| crystal | space group | case | functional | remark | ΔEf [eV] |
|---|---|---|---|---|---|
| rhombohedral perovskite LaGaO3 | - | neutral O vacancy (V(O)), O-rich regime | r²SCAN | - | 5.6 |
| hexagonal YNi2Zn3 | P6/mmm | neutral Y vacancy (V(Y)), 36-atom supercell, referenced to the pure elements | MACE-MPA-0 (machine-learned potential) | - | 3.5 |
| tetragonal Mg2HfO4 | I41/amd | neutral O vacancy (V(O)), 28-atom supercell, referenced to the pure elements | LDA | doubtful: it includes the strain energy of another functional's geometry | 7.3 |
| hexagonal Pd2Sn | P-62m | neutral Sn vacancy (V(Sn)) (9-fold site), 27-atom cell, Sn-rich growth conditions | GGA-PBEsol | - | 2.9 |